At the PBEsol level, the neutral zinc vacancy (VZn) in monoclinic Cd3ZnSeTe3 (space group Pm, monoclinic) (32 atoms/cell) shows a mean outward displacement of first-shell atoms from the defect site of -0.183 Å and a largest displacement magnitude among host-lattice atoms of 0.240 Å. At the r²SCAN with HSE06 band edges level, the sulfur vacancy (VS) in orthorhombic Al5As3S3 (space group Pmm2, orthorhombic) (Wyckoff site 2h, x = 0.5, y = 0.34, z = 0.27, growth conditions giving the lowest defect formation energy) shows a ΔEf(q = +2) with the Fermi energy at the VBM of 0.39 eV, a ΔEf(q = +1) with the Fermi energy at the VBM of 1.93 eV, a ΔEf(q = 0) with the Fermi energy at the VBM of 1.92 eV, a ΔEf(q = -1) with the Fermi energy at the VBM of 3.57 eV and a ΔEf(q = -2) with the Fermi energy at the VBM of 5.72 eV. According to r2SCAN, orthorhombic Li6ZrSn (space group Amm2, orthorhombic) has a V/N of 19.8 Å³ per atom. At the r2SCAN level, monoclinic BaSr4Ni (space group C2/c, monoclinic) shows a theoretical density of 3.14 g/cc, an energy relative to competing phases of 55 meV per atom, a cohesive energy per atom of 2.28 eV/atom and a D(EF) of 0.80 per eV per atom. At the r²SCAN+rVV10 level, monoclinic LaSbAs2 (space group Cm, monoclinic) shows a reflectivity for light of wavelength 450 nm of 50 %, a reflectivity for light of wavelength 550 nm of 51 %, a reflectivity for light of wavelength 633 nm of 49 % and a reflectivity for light of wavelength 650 nm of 49 %. At the LDA level, rhombohedral LiYSSe (space group R3m, rhombohedral) shows a directionally averaged hole effective mass (harmonic mean) of 0.743 m_e. At the r2SCAN level, Ti4Fe2Ga5 (space group P2/m) shows a Ga 4p PDOS per atom integrated over occupied states of 2.3 and an occupied Ga 4p band center relative to the Fermi level of -3.25 eV. According to r²SCAN+rVV10, averaged at 300 K, Bi2HfO4S (space group P4/mmm) has an average hole effective mass of 0.61 m_e. At the r2SCAN level, orthorhombic Zr3IrS (space group Cmcm, orthorhombic) shows an enthalpy of formation of -1.19 eV/atom. According to r2SCAN, monoclinic ZrRh2 (space group C2/m, monoclinic) has an electric field gradient Vzz at Zr of 2.24 ×10²¹ V/m², a Zr-site field-gradient asymmetry parameter of 0.28, a Zr quadrupolar coupling magnitude of 9.51 MHz and a highest Zr NQR frequency of 2.81 MHz. According to r2SCAN, trigonal Ag6SbO6 (space group P-31c, trigonal) has an oxygen site moment of 0.09 μB. At the r2SCAN level, orthorhombic Hf2ZrCu4Ge4 (space group Immm, orthorhombic) shows an average QTAIM charge of Hf of 1.57 e, an average QTAIM charge of Zr of 1.50 e, an average QTAIM charge of Cu of -0.27 e and an average QTAIM charge of Ge of -0.89 e. At the r²SCAN+rVV10 level, the aluminum tetraoxycarbide (110) [Cmc21]/boron nitride (111)B [F-43m] interface shows a work per unit area to separate the interface into two free surfaces of 2.81 J m⁻², a smallest cross-interface atomic separation of 1.39 Å and a dipole potential step across the interface of -1.54 eV. At the r²SCAN+U shifted to the HSE06 gap level, monoclinic SrMgCo2F8 (space group P2/m, monoclinic) shows an index of refraction at 589 nm along a principal axis tilted 16° from a of 1.47, a n at 589 nm along the indicatrix axis 18° from the crystallographic c axis of 1.48 and a refractive index for 589 nm light polarised parallel to the b-axis of 1.50. At the r2SCAN level, Ca2La2Co (space group P4/mmm) shows an interband ε2 at 0.5 eV of 61, an interband ε2 at 0.75 eV of 36, an interband ε2 at 1 eV of 36, an interband ε2 at 1.25 eV of 27, an interband ε2 at 1.5 eV of 18 and an interband ε2 at 2 eV of 17. According to r2SCAN, cubic PdBe5 (space group F-43m, cubic) has an interband ε2 at 0.5 eV of 10, an interband ε2 at 0.75 eV of 12, an interband ε2 at 1 eV of 15, an interband ε2 at 1.25 eV of 25, an interband ε2 at 1.5 eV of 25 and an interband ε2 at 2 eV of 24.